{"formula": "K2PbSe2", "sg": "P-3m1", "xc": "HSE", "remark": "doubtful: two programs disagree under PBEsol", "lattice constant c [Å]": 7.851}
{"formula": "Rh2PdZn3", "sg": "P4/mmm", "case": "-0.5% (100) biaxial strain", "xc": "r²SCAN", "lattice constant c [Å]": 8.932, "density [g/cm³]": 10.48, "mean distance to the nearest neighbour [Å]": 2.579, "shortest distance from Pd to its first shell of neighbours [Å]": 2.627, "longest distance from Pd to its first shell of neighbours [Å]": 2.627, "strain normal to the (100) plane [%]": 0.631}